Within r²SCAN, O migration by the interstitial mechanism in TiN in Fm-3m (rock-salt) is found to have a migration barrier (in all three dimensions) of 1.32 eV.
Within r²SCAN+rVV10, Cs2TeO3 in P321 is found to have a gap slope with pressure of -21.2 meV/GPa, a calculated gap slope with log volume of 0.50 eV, a calculated least direct gap slope with log volume of 0.33 eV and a hydrostatic bulk modulus of 23.7 GPa.
InBi3Sb6 in R-3m was studied in r²SCAN+rVV10, from the Fermi surface, where its mean plasma frequency equals 7.53 eV.
TlCdIBr2 in P21/m was studied in r²SCAN+rVV10, where its volume equals 35 Å³/atom.
LaRh3B(1 1 1) in Pm-3m (terminated by half a layer of B over LaRh3) was studied in r²SCAN, where its work function equals 4.0 eV.
Within r²SCAN with HSE06 band edges, Te on Sb's site in half-Heusler ScPdSb in F-43m (in the growth that favours it most) (remark: further charges may be stable) is found to have a formation energy with Fermi level in mid gap of 0.61 eV.
Within r²SCAN+rVV10, Rb3TlCl6 in P2_1/c (remark: without LO-TO splitting) is found to have a highest zone-center phonon frequency of 268 cm-1.
Within LAK, TiMoCN in R3m is found to have a density of states within about 0.2 eV of the Fermi level of 0.362 states/eV per atom and a mean Fermi velocity of 5.543 10⁵ m/s.
Within HSE, RbSr2CmSn12O16 in P3 is found to have a calculated band gap of 2.5 eV.
GdCrS3 in Pnma was studied in r²SCAN, where its mean spins with what they induce (Gd) equals 7 μB and its mean spins with what they induce (Cr) equals 3 μB.
CrNb2Se4 in C2/m was studied in r²SCAN+SOC, where its orbital moments (spins along [0.36 0 1], Nb) equals -0.003 μB and its orbital moments (spins along b, Nb) equals -0.003 μB.
Within PET-OMAD-S (machine-learned potential), Rb4Pt2S2TeSe in Cm is found to have a formation energy of -0.9 eV/atom.
K5Ag6TbCu2F32 in C2 was studied in HSE, where its density equals 3.77 g/cm³ and its energy above competing phases equals 20 meV/atom.
Sc2TiPtN in P4/mmm was studied in r²SCAN, where its plasma frequency equals 3.46 eV, its rms Fermi velocity equals 3.78 ×10⁵ m/s, its resistivity times mean free path equals 17.2 ×10⁻¹⁶ Ω m², its lowest plasma frequency equals 2.19 eV, its highest plasma frequency equals 5.12 eV and its resistivity times mean free path along best axis equals 8.35 ×10⁻¹⁶ Ω m².
Within r²SCAN-L, TiNbSi4 in P-1 (remark: doubtful: it includes the strain energy of another functional's geometry) is found to have a formation energy of -0.4 eV/atom.
Within v2-sregTM, ScAg2O4 in I4_1/a (-1.5% uniaxial strain along [001]) (remark: doubtful: the average over energy may be far from the value at the Fermi level itself, and can even change the other way) is found to have a density of states within about 0.4 eV of the Fermi level of 0.507 states/eV per atom.
Within r²SCAN, TaW2 in C2/m is found to have an interband ε2 (3 eV) of 19 and an interband ε2 (5 eV) of 18.
Within HSE, Sr(SCN)2 in C2/c is found to have a calculated least direct gap of 5.05 eV.
Within r²SCAN, Y6NiAl2 in P-62m is found to have a quadrupole coupling size (Al) of 11.8 MHz and a highest NQR line (Al) of 3.54 MHz.
Within r²SCAN+rVV10, Ba4OCl6 in P6_3mc is found to have a mean electron effective mass of 0.57 m_e.
Mn2P5O16 in P2/c was studied in HSE, where its sizes of the largest moments within atomic spheres (Mn) equals 3.03 μB.
Sr substituting for Nb in D022 NbPd3 in I4/mmm (1 in 9) was studied in HSE, where its substitution energy equals 0.7 eV.
Within r²SCAN, NiRh2ZnC in P4/mmm is found to have a colour CIELAB (L*) of 81, a colour CIELAB (a*) of 1, a colour CIELAB (b*) of 7 and a colour CIELAB (C*) of 7.
Sr2CrO4Cl in Pbcm was studied in r²SCAN+U, where its effective density of valence states at 300 K equals 8.6e+20 per cm³, its distance to the next valence band of its spin equals 0.00 eV and its distance to the valence top of the other spin equals 2.06 eV.